DFT results

[revPBE] lithium zinc orthophosphate (space group Cc): unit cell volume = 2905 Å³, number of atoms in the cell = 224
[DFT (PBEsol)] SnAlSr (space group P6₃/mmc): unit cell volume = 332.3 Å³, number of formula units Z = 4
[PBE+D3(BJ)] Te2Se (space group C2): unit cell volume (6 atoms) = 174.0 Å³, volume per atom = 29.00 Å³
[r²SCAN-L] RuPt2 (space group Immm): unit cell volume = 90.06 Å³, number of atoms in the cell = 6
[rev-vdW-DF2] PtZrHfTe₆ (space group P3m1): unit cell volume = 256.6 Å³, number of atoms in the cell = 9
[DFT (r2SCAN)] nickel arsenide sulfide (space group Pmn2₁): unit cell volume (Z = 2) = 94.02 Å³
[PET-MAD-S 1.6 (machine-learned potential)] SnAgAuIn (space group P3m1): unit cell volume (4 atoms) = 91.48 Å³, volume per atom = 22.87 Å³
[DFT (r2SCAN)] Ruddlesden–Popper PbCs₂I₂Cl₂: unit cell volume = 623.1 Å³, number of atoms in the cell = 14
[DFT (r2SCAN)] CuMg2AlSe4 (space group Pmn21): unit cell volume = 383.0 Å³, number of formula units Z = 2, volume per atom = 23.94 Å³
[r²SCAN+rVV10] In₁₃Ge₂B₂As₁₅S₆₄ (space group P1): unit cell volume = 2356 Å³, number of formula units Z = 1, volume per atom = 24.54 Å³
[MACE-MPA-0 (machine-learned potential)] germanium(IV) oxide (space group P2₁/c): unit cell volume = 398.0 Å³, number of formula units Z = 8, volume per atom = 16.58 Å³
[rigid-ion Morse (force field)] dimagnesium silicate (space group Cmc2₁): unit cell volume (28 atoms) = 255.4 Å³, volume per atom = 9.123 Å³
[DFT (r2SCAN)] NaSeO2F (space group P21/m): unit cell volume = 147.7 Å³, number of atoms in the cell = 10, volume per atom = 14.77 Å³
[DFT (r2SCAN)] Mo₂Ti₄Si₅ (space group Ibam): unit cell volume (44 atoms) = 647.2 Å³, volume per atom = 14.71 Å³
[r²SCAN+rVV10] disodium tetrahydrogen orthotellurate (space group C2/c): unit cell volume = 522.6 Å³, number of formula units Z = 4
[DFT (r2SCAN)] cubic Laves phase Co₂Y: unit cell volume (Z = 8) = 369.1 Å³
[DFT (PBEsol)] Au₄PtNi₃ (space group R3̄m): unit cell volume (hexagonal axes) = 348.1 Å³, number of atoms in the cell = 24, volume per atom = 14.50 Å³
[MACE-MPA-0 (machine-learned potential)] FeNiB2 (space group P21/m): unit cell volume (Z = 2) = 63.12 Å³
[PBE0] pyrophanite (manganese metatitanate) (space group R3̄): unit cell volume (hexagonal axes) = 324.6 Å³, number of formula units Z = 6
[DFT (r2SCAN)] SnCdPbS₃ (space group P3m1): unit cell volume = 142.7 Å³, number of formula units Z = 1, volume per atom = 23.78 Å³
[DFT (r2SCAN)] silver aluminium oxide (space group I4̄m2): unit cell volume = 108.9 Å³, number of atoms in the cell = 8
[hybrid DFT (HSE06)] SrBaLi₂P₂ (space group P3̄m1): unit cell volume = 141.9 Å³, number of formula units Z = 1
[revTPSS] Fe2P (space group P-62m): unit cell volume (Z = 3) = 96.39 Å³
[Stillinger-Weber (force field)] ordered Cd₀.₄Zn₀.₆S₀.₆Se₀.₄ (space group R3m): unit cell volume (hexagonal axes) = 685.6 Å³, number of atoms in the cell = 30, volume per atom = 22.85 Å³